Computed values

## HfNbMo in Amm2
r²SCAN results
energy above hull: 25 meV/atom
cohesive energy: 6.21 eV/atom
states at Fermi level: 0.90 per eV per atom
unenhanced Sommerfeld coefficient: 6.36 mJ/(mol K²)
density: 10.82 g/cm³
formation energy with spin-orbit coupling: -0.073 eV/atom

## HgBeTe2 in Cm
r²SCAN+rVV10 results
vibrational entropy (50 K): 34.8 J/(mol K)
vibrational entropy (100 K): 72.8 J/(mol K)
vibrational entropy (200 K): 124.8 J/(mol K)
vibrational entropy (298 K): 160.0 J/(mol K)
vibrational entropy (600 K): 226.4 J/(mol K)
vibrational entropy (1000 K): 276.4 J/(mol K)